DFT results

| formula | symmetry | functional | result |
|---|---|---|---|
| C15H10KNO5 | P21 | r²SCAN+rVV10 | enthalpy of formation -0.41 eV/atom |
| Na6H5F | C2/m | DFT-r2SCAN | K/μ 1.20; vl 5.95 km/s; transverse wave speed cT 3.74 km/s; average acoustic velocity 4.12 km/s; Debye temperature θD 516 K; amorphous limit of the lattice thermal conductivity 1.3 W/(m K) |